[r2SCAN+rVV10] BiInSe3(0001) slab (#160) (remark: from the mean of two unlike faces): surface χ (semilocal DFT) = 4.77 eV, E_vac − E_VBM (semilocal DFT) = 5.63 eV
[DFT (r2SCAN)] Sr4LaO(BO3)3(010) slab (#8) (remark: from the mean of two faces 0.4 eV apart; a learned potential puts a cut that couldn't be used 0.28 J/m² lower): surface χ (semilocal DFT) = 0.77 eV, E_vac − E_VBM (semilocal DFT) = 5.39 eV